## FeInBaF₆ (P3m1, trigonal)
r2SCAN+rVV10 results
unit cell volume: 131.4 Å³
number of atoms in the cell: 9
volume per atom: 14.60 Å³

## GeZrSnO₆ (Cm, monoclinic)
BEEF-vdW results
unit cell volume (Z = 2): 228.2 Å³

## AgInO (P4/mmm, tetragonal)
SevenNet-0 (machine-learned potential) results
remark: doubtful: it relaxed to a cell whose proportions differ from the given one's by over 8%
unit cell volume: 52.02 Å³
number of atoms in the cell: 3

## Al₂AgTi (I4̄m2, tetragonal)
PET-OMat-S (machine-learned potential) results
unit cell volume (Z = 2): 131.7 Å³
volume per atom: 16.46 Å³

## In₂Ge₂S₃ (I2₁3, cubic)
r2SCAN+rVV10 results
unit cell volume: 798.0 Å³
number of formula units Z: 4

## Sr₂NaNI₂ (R3̄m, rhombohedral)
r2SCAN results
unit cell volume (hexagonal axes, 18 atoms): 514.4 Å³
volume per atom: 28.58 Å³

## LaPS (Pnma, orthorhombic)
PET-OMAD-S+D3(BJ) (machine-learned potential) results
unit cell volume: 522.1 Å³
number of atoms in the cell: 24
volume per atom: 21.76 Å³

## AuMg (Pnma, orthorhombic)
r2SCAN results
unit cell volume (Z = 4): 140.4 Å³
volume per atom: 17.55 Å³

## Rb₂TeF₈ (Imm2, orthorhombic)
r2SCAN results
unit cell volume (22 atoms): 371.8 Å³

## Al₃PtRu₂ (P4/mmm, tetragonal)
r2SCAN results
unit cell volume: 81.26 Å³
number of formula units Z: 1

## CdMgS₂ (P3m1, trigonal)
PBE+D3(BJ) results
unit cell volume (4 atoms): 94.48 Å³
volume per atom: 23.62 Å³

## potassium dihydrogen phosphate (P1, triclinic)
r2SCAN+rVV10 results
unit cell volume (Z = 1): 102.2 Å³

## 3C-gallium phosphide
PBEsol results
unit cell volume: 160.8 Å³
number of atoms in the cell: 8

## Sc₂Si (P6̄2m, hexagonal)
r2SCAN results
unit cell volume (Z = 3): 183.1 Å³

## Ba3Sb2O8 (R-3m)
PET-OMat-S (machine-learned potential) results
unit cell volume (hexagonal axes, 39 atoms): 715.3 Å³
volume per atom: 18.34 Å³

## BeReTi₂ (P4/mmm, tetragonal)
r2SCAN results
unit cell volume: 56.36 Å³
number of atoms in the cell: 4